First-principles data

r2SCAN+rVV10 predicts that (C6H10N2)(ClO4)2 (space group #2) has an E_above_hull of 717 meV atom⁻¹, an atomisation energy per atom of 3.96 eV atom⁻¹ and a ρ of 1.93 g/cm^3.
r2SCAN+rVV10 predicts that WMo2Se2S4 (space group #187) has an E_above_hull of 41 meV atom⁻¹, an atomisation energy per atom of 5.08 eV atom⁻¹, a ρ of 6.27 g/cm^3 and a SOC-corrected formation energy of -0.838 eV atom⁻¹.
r2SCAN+rVV10 predicts that Cs4ZrO4 (space group P21/c) has an E_above_hull of 0.0 meV atom⁻¹, an atomisation energy per atom of 4.54 eV atom⁻¹ and a ρ of 4.95 g/cm^3.
r2SCAN+rVV10 predicts that KGdMnTe3 (potassium gadolinium manganese telluride) (space group #63) has an E_above_hull of 4 meV atom⁻¹, an atomisation energy per atom of 3.98 eV atom⁻¹, a ρ of 5.27 g/cm^3 and a SOC-corrected formation energy of -1.271 eV atom⁻¹.
DFT-r2SCAN gives KVO(SO4)2 (space group #19) an E_above_hull of 0.0 meV atom⁻¹, an atomisation energy per atom of 4.70 eV atom⁻¹ and a ρ of 2.78 g/cm^3.
DFT-r2SCAN predicts that Hg3OCl4 (space group P213) has an E_above_hull of 0.0 meV atom⁻¹, an atomisation energy per atom of 1.89 eV atom⁻¹, a ρ of 6.24 g/cm^3 and a SOC-corrected formation energy of -0.712 eV atom⁻¹.
DFT-r2SCAN predicts that Cs4RhO5 (space group I4) has an E_above_hull of 26 meV atom⁻¹, an atomisation energy per atom of 3.44 eV atom⁻¹ and a ρ of 5.17 g/cm^3.
DFT-r2SCAN gives Ba2LaNbO6 (barium lanthanum niobium oxide) (space group #14) an E_above_hull of 0.0 meV atom⁻¹, an atomisation energy per atom of 6.44 eV atom⁻¹ and a ρ of 6.18 g/cm^3.